First-principles data

At the r²SCAN, quasi-harmonic to first order, at constant pressure, with the electrons' part, if any level, chalcopyrite MgSiAs2 shows a r2SCAN-calculated heat capacity Cp at 300 K of 88.8 J/(mol K).
According to r²SCAN, quasi-harmonic to first order, at constant pressure, with the electrons' part, if any, dmitryivanovite (CaAl2O4) has a r2SCAN-calculated heat capacity Cp at 300 K of 121.1 J/(mol K). Measurements on CaAl2O4 (P21/c) find a heat capacity of 120.5 J/(mol K) (300 K).
At the r²SCAN, quasi-harmonic to first order, at constant pressure, with the electrons' part, if any level, SrCu3Sn4O12 in Im-3 shows a r2SCAN-calculated heat capacity Cp at 300 K of 392 J/(mol K).
According to r²SCAN+rVV10, quasi-harmonic to first order, at constant pressure, with the electrons' part, if any, ordered In0.2Al0.8N in Cmc2_1 has a r2SCAN-calculated heat capacity Cp at 300 K of 32.0 J/(mol K).
At the r²SCAN, quasi-harmonic to first order, at constant pressure, with the electrons' part, if any level, AlB2-type VB2 in P6/mmm shows a r2SCAN-calculated heat capacity Cp at 300 K of 46.2 J/(mol K). When VB2 (P6/mmm) is measured, the heat capacity is 47 J/(mol K) (298.15 K).
According to r²SCAN, quasi-harmonic to first order, at constant pressure, with the electrons' part, if any, ordered AlSb0.5P0.5 in I-42d has a r2SCAN-calculated heat capacity Cp at 300 K of 43.6 J/(mol K).
According to r²SCAN, quasi-harmonic to first order, at constant pressure, with the electrons' part, if any, CaNi12B6 in R-3m has a r2SCAN-calculated heat capacity Cp at 300 K of 399 J/(mol K).
According to r²SCAN+rVV10, quasi-harmonic to first order, at constant pressure, with the electrons' part, if any, Bi6WO12 in R-3 has a r2SCAN-calculated heat capacity Cp at 300 K of 401 J/(mol K).
According to r²SCAN, quasi-harmonic to first order, at constant pressure, with the electrons' part, if any, DyPaO4 in I41/amd has a r2SCAN-calculated heat capacity Cp at 300 K of 122.4 J/(mol K).
According to r²SCAN, quasi-harmonic to first order, at constant pressure, with the electrons' part, if any, PtGe2O6 in P4_2/mnm has a r2SCAN-calculated heat capacity Cp at 300 K of 155.7 J/(mol K).
At the r²SCAN, quasi-harmonic to first order, at constant pressure, with the electrons' part, if any level, ordered Ga1.5Al1.5O4 in Cm shows a r2SCAN-calculated heat capacity Cp at 300 K of 123.2 J/(mol K).
At the r²SCAN+rVV10, quasi-harmonic to first order, at constant pressure, with the electrons' part, if any level, rock-salt SnTe shows a r2SCAN-calculated heat capacity Cp at 300 K of 52.2 J/(mol K). In the lab, it shows a heat capacity of 51.5 J/(mol K) (298.15 K).